Computed values

We ran r²SCAN on tetragonal spinel lithium zinc niobate in P4₃22, tetragonal (300 K) and found that its κL along a is 4.9 W/mK, its phonon thermal conductivity along b is 4.9 W/mK and its κL along c is 5.4 W/mK. When Yb on CdSe(10-10) is calculated with r2SCAN with HSE06 band edges (remark: this method failed a lab check: a barrier's change between two contacts on one III–V crystal; this method failed a lab check: a barrier's change between two nitrides or other such compounds on Si or Ge), the n-SBH is -0.54 eV and the p-SBH is 1.96 eV. We ran revTPSS on Sr₃In₂O₆ in I4/mmm, tetragonal (using the Sr₃Ga₂O₆ cell parameters) and found that its calculated Eg is 1.31 eV. When TiF₄ (titanium(IV) fluoride) in I4/mmm, tetragonal is calculated with r2SCAN+rVV10, the hole effective mass in the ab plane is 3.1 m_0 and the effective hole mass along the crystallographic c axis is 4.2 m_0. When Sr4N2ICl in R-3m is calculated with r2SCAN+rVV10, the me* in the ab plane is 0.52 m_0 and the electron mass parallel to the c-axis is 0.58 m_0. We ran HSE06 on a substitutional Mg impurity at the Cu site (Mg_Cu) in Cu₂SiSeS₂ in Imm2, orthorhombic and found that its (1+/0) defect level above the top of the valence band is 1.22 eV and its (1+/0) defect level below the bottom of the conduction band is 0.04 eV. We ran r2SCAN+rVV10 on a random mixed crystal of CuInₓAl₁₋ₓTe₂ (x = 0.35) in I4̄2d, tetragonal and found that its average nearest-neighbor distance d(In–Te) is 2.79 Å and its average nearest-neighbor distance d(Al–Te) is 2.64 Å. When the (0 0 1) face of baddeleyite-type titanium(IV) oxide (O termination above O and Ti, from the bulk band edges) is calculated with HSE06, the surface electron affinity χ is 4.74 eV. Experiment gives TiO2 (phase not stated) a surface electron affinity of 4.1 eV (from conduction band minimum versus vacuum). When Ge on B's site in CoBO3 in R-3c (in equilibrium with the phases into which the crystal would decompose) is calculated with r2SCAN with HSE06 band edges, the energy of formation for net charge +1 with the electron chemical potential at the VBM is 0.42 eV and the energy of formation for net charge 0 with the electron chemical potential at the VBM is 1.98 eV. We ran HSE06 on a substitutional Be impurity at the In site paired with a substitutional O impurity at the P site (Be_In–O_P) in InP (indium monophosphide) and found that its metastable (2+/1+) defect level above the top of the valence band is 0.83 eV and its metastable (2+/1+) defect level below the bottom of the conduction band is 0.52 eV. When the (101) surface of V6Ga2C in I4/mmm (17.6 Å film) is calculated with HSE06, the calculated Eg is 0.00 eV. When the (0 1 0) face of As₄S₄ (arsenic monosulfide) in C2/c, monoclinic is calculated with r2SCAN+rVV10, the surface energy σ is 0.19 J m-2. When Rb₂MgH₄ in I4/mmm, tetragonal is calculated with PBEsol, the wavenumber of the lowest-lying optical phonon at the Brillouin zone centre (negative if imaginary) is 77.77 1/cm, the relative permittivity εr (electronic contribution, averaged over directions) is 3.413, the isotropically averaged refractive index n(λ → ∞) is 1.847 and the signed birefringence (nε − nω) is -0.047. When ordered Hg₀.₅Cd₀.₅Te in P6₃mc, hexagonal is calculated with r²SCAN, the Voigt–Reuss–Hill shear modulus is 13.95 GPa, the Young's modulus (Voigt–Reuss–Hill average) is 37.54 GPa, the single-crystal elastic constant C11 is 60.73 GPa, the single-crystal elastic constant C12 is 33.60 GPa and the single-crystal elastic constant C13 is 26.51 GPa. When Si on Ga's site in GaAl2N3 in Cm (site 2a at 0 0 0) is calculated with HSE06, the (1+/0) defect level above the top of the valence band is 4.63 eV and the (1+/0) defect level below the bottom of the conduction band is 0.05 eV. When a dilute W solute in Nb35WN18 in Cm is calculated with r²SCAN, the dopant heat of solution ΔH_sol is 0.90 eV, the dopant ΔH_sol at saturation is 0.90 eV, the dopant relaxation volume is -2.0 Å³ and the dopant–vacancy binding energy is 0.43 eV.